- chalcopyrite-type ZnSiP2, point defect As_Si: r2SCAN with HSE06 band edges ZPL for capture of a valence-band hole (initial charge state 0) 1.45 eV, lattice relaxation energy for hole capture by the 0 charge state 0.18 eV, ⟨ħω⟩ (h⁺ capture, initial q = 0) 40 meV, lower-bound Huang-Rhys factor for capture of a hole by the defect with charge 0 4.6, classical activation barrier to radiationless hole capture at a centre of charge 0 2.20 eV, luminescence peak if a centre of charge 0 captures a hole radiatively 1.27 eV